Calculated properties

calcium magnesium silicide (CaMgSi) [I4/mmm, #139], (110)-oriented surface by r2SCAN → electron work function 3.02 eV
NbMn [R-3m], (10-10) surface, 5.2 Å film by PBE (remark: doubtful) → electron work function 4.34 eV
AlSb, sheet by PBEsol → electron work function 4.14 eV
(001) B1 InN surface, 11.6 Å film by r2SCAN → electron work function 4.29 eV
(001) Co2SbAsSe2 surface [P21, #4], 5.8 Å film by PBEsol → electron work function 4.53 eV
TiSiSe [I4/mmm], (001) surface by r²SCAN+rVV10 → electron work function 5.04 eV
Ti-Ga compound Ti2Ga [P63/mmc, #194], (10-10)-oriented surface, 11.6 Å film by vdW-DF-C09 → electron work function 3.65 eV
Zr-Mo-Rh compound Zr2MoRh [Fm-3m, #225], (110)-oriented surface by r²SCAN+rVV10 → electron work function 4.26 eV
Cu-Be compound CuBe [Pm-3m, #221], (210)-oriented surface by PBE → electron work function 4.63 eV
zirconium titanium nitride (Zr2TiN3) [Immm, #71], (001)-oriented surface, 18.9 Å film by PBEsol → electron work function 2.97 eV
HfSeTe [P3m1, #156], two-dimensional (2D) nanosheet, 3 layers by optB88-vdW (remark: doubtful) → electron work function 5.02 eV
B2 NiGa [Pm-3m], (110) surface, no spin by r2SCAN → electron work function 4.83 eV
(11-20) ordered Ta0.25Nb0.75N surface [P-6m2, #187], 4.5 Å film by PBE → electron work function 4.02 eV
TiSe [Pnma], (001) surface, 12.5 Å film by PBE (remark: doubtful: this method may have relaxed the cell to another structure than the given one) → electron work function 3.97 eV
Hf-Sn compound HfSn2, film with its surfaces parallel to the (0001) planes, about 13 Å thick, with Sb for the outermost Sn by PBEsol → electron work function 4.19 eV
(10-10) Ru surface, 18.6 Å film by PBEsol → electron work function 4.90 eV [expt.: work function 4.6 eV (single crystal, (10-10) face, recommended from several methods)]